DFT results

Cd2 S1 Se1 in R$\bar{3}$m by PET-OMat-S (machine-learned potential) -> conventional cell volume (hexagonal axes, 12 atoms) 267.2 Å³
Ge6 Si1 Sn1 in P3m1 by GFN1-xTB (tight binding) -> unit cell volume 199.6 Å³, number of atoms in the cell 8